Computed values

Within r²SCAN, La2SbO (P4/nmm) is found to have a clean-limit coherence length (r2SCAN) of 946 nm, a London penetration depth λ_L in the clean limit of 73 nm, a λ⟨ω²⟩ (r2SCAN) of 179 meV² and a logarithmic average phonon frequency ω_log in r2SCAN of 13.1 meV.